DFT results

Calculations on a fluorine vacancy defect in Mg<sub>2</sub>NF [I4<sub>1</sub>/amd] with r2SCAN with HSE06 band edges yield a full width at half maximum of the emission band at 300 K for hole capture at charge 0 of 0.57 eV.

With DD-RSH-CAM, we obtain for a substitutional magnesium impurity at the aluminum site in kyanite (Al<sub>2</sub>SiO<sub>5</sub>) [P-1] (site 2i at 0.45 0.7 0.7) (remark: further charges may be stable) a full width at half maximum of the emission band at 300 K for electron capture at charge 0 of 0.95 eV.